We ran r2SCAN+rVV10 on Ba4Sb2O in P2_1/m and found that its m* of holes at 10° from the c-axis is 0.33 m_e, its b-axis hole mass mh,b is 1.5 m_e and its effective mass of holes at 10° to the bc-plane normal is 4.1 m_e.